Computed values

formula	space group	theory	result
Fe₂RhPt₃	Cmmm, #65	r2SCAN meta-GGA	mean Bader basin volume (Fe) 10.0 Å³; mean Bader basin volume (Rh) 14.2 Å³; mean Bader basin volume (Pt) 17.1 Å³
La₂MnRh₄Ge₃	P4̄m2, #115	r2SCAN meta-GGA	mean Bader basin volume (La) 20.8 Å³; mean Bader basin volume (Mn) 12.9 Å³; mean Bader basin volume (Rh) 20.3 Å³; mean Bader basin volume (Ge) 16.7 Å³